Crystal	Space group	Functional	Remark	Result
MnMoP2	P63/mmc	HSE06	doubtful: the result may have an error that comes from the set-up or the analysis	elastic constant C11 25.63 GPa; elastic constant C12 -127.0 GPa; elastic constant C13 -52.47 GPa; elastic constant C33 110.2 GPa
PdNiGe2	P4mm, No. 99	SevenNet-l3i5 (machine-learned potential)	-	elastic constant C11 117.2 GPa; elastic constant C12 132.0 GPa; elastic constant C13 129.2 GPa; elastic constant C33 229.9 GPa; elastic constant C44 28.47 GPa
Rb3RhF6	R-3, No. 148	PET-MAD-S 1.6 (machine-learned potential)	-	elastic constant C11 55.76 GPa; elastic constant C12 38.13 GPa; elastic constant C13 26.90 GPa; elastic constant C33 44.88 GPa; elastic constant C44 5.50 GPa; highest zone-centre vibration of the computed cell 520.9 cm⁻¹
lithium azide (LiN3)	C2/m, No. 12	B3LYP	from a calculation that gave no moduli	elastic constant C11 57.5 GPa; elastic constant C12 22.2 GPa; elastic constant C13 10.2 GPa; elastic constant C33 145 GPa; elastic constant C44 1.8 GPa; elastic constant C66 10.0 GPa
YBi	Pm-3m	PBEsol	doubtful: the cell is unstable against strain in DFT	elastic constant C11 48.45 GPa; elastic constant C12 67.18 GPa; elastic constant C44 -33.95 GPa